We ran DFT (r2SCAN) on tetragonal ScCo₄Ge₆ (space group I4̄2m) and found that its worst-axis ρ_0λ is 36.7 ×10⁻¹⁶ Ω m².
When Ta3NbOs2 (space group Cmmm) is calculated with DFT (r2SCAN), the worst-axis ρ_0λ is 24.4 ×10⁻¹⁶ Ω m².
We ran DFT (r2SCAN) on Ba2MgAu4Ga3 (space group P-4m2) and found that its worst-axis ρ_0λ is 18.6 ×10⁻¹⁶ Ω m².
We ran DFT (r2SCAN) on monoclinic Pd₃AgTe (space group P2₁/m) and found that its worst-axis ρ_0λ is 36.9 ×10⁻¹⁶ Ω m².
When ScCo2As2 (space group P4/nmm) is calculated with DFT (r2SCAN), the worst-axis ρ_0λ is 26.4 ×10⁻¹⁶ Ω m² and the charge-current spin polarization P_j is 22 %.
We ran DFT (r2SCAN) on tetragonal ScCuAu (space group I4mm) and found that its worst-axis ρ_0λ is 16.8 ×10⁻¹⁶ Ω m².
We ran DFT (r2SCAN) on orthorhombic NbCuGa (space group Amm2) and found that its worst-axis ρ_0λ is 25.4 ×10⁻¹⁶ Ω m².
We ran r²SCAN+rVV10 on monoclinic SrSn₂Bi₂ (space group P2₁/m) and found that its worst-axis ρ_0λ is 47.1 ×10⁻¹⁶ Ω m².
When orthorhombic Ag₃Ga₂ (space group Pnma) is calculated with DFT (r2SCAN), the worst-axis ρ_0λ is 19.9 ×10⁻¹⁶ Ω m².
We ran DFT (r2SCAN) on tetragonal Y₂AuGa₇ (space group P4mm) and found that its worst-axis ρ_0λ is 84.3 ×10⁻¹⁶ Ω m².
When orthorhombic NiZn₂ (space group Cmcm) is calculated with DFT (r2SCAN), the worst-axis ρ_0λ is 13.3 ×10⁻¹⁶ Ω m².
When monoclinic V₂Cr₂C₃ (space group C2/m) is calculated with DFT (r2SCAN), the worst-axis ρ_0λ is 21.8 ×10⁻¹⁶ Ω m².
When hexagonal SrPd₂Ga₃ (space group P6/mmm) is calculated with DFT (r2SCAN), the worst-axis ρ_0λ is 12.5 ×10⁻¹⁶ Ω m².
We ran DFT (r2SCAN) on tetragonal Hf₂NbNi (space group P4/mmm) and found that its worst-axis ρ_0λ is 19.1 ×10⁻¹⁶ Ω m².
When tetragonal TiTaNi₁₄ (space group P4/mmm) is calculated with DFT (r2SCAN), the worst-axis ρ_0λ is 22.8 ×10⁻¹⁶ Ω m² and the charge-current spin polarization P_j is 32 %.
When tetragonal Ba₂PdGa₄Ge₃ (space group P4̄m2) is calculated with DFT (r2SCAN), the worst-axis ρ_0λ is 84.3 ×10⁻¹⁶ Ω m².